LiSrBrCl2 (P63/mmc) was studied in r²SCAN, where its mass per unit volume equals 2.95 g/cm^3 and its E_coh equals 3.84 eV per atom.
Within r2SCAN+rVV10, PbNb2CF2 (P-3m1) is found to have a mass per unit volume of 7.94 g/cm^3, a decomposition energy (negative if stable) of 155 meV per atom, an E_coh of 5.89 eV per atom and a DOS at EF of 0.33 per eV per atom.
As measured, BaCl2 (Pnma) has a density of 3.86 g/cm³ (anhydrous) and a cohesive energy of 312.1 kcal/mol (298 K). PbCl2-type BaCl2 was studied in r2SCAN+rVV10, where its mass per unit volume equals 3.99 g/cm^3, its decomposition energy (negative if stable) equals -1479 meV per atom and its E_coh equals 4.65 eV per atom.
Rh3SnH (Pm-3m) was studied in r²SCAN, where its mass per unit volume equals 11.39 g/cm^3, its decomposition energy (negative if stable) equals -57 meV per atom, its E_coh equals 4.69 eV per atom and its DOS at EF equals 0.51 per eV per atom.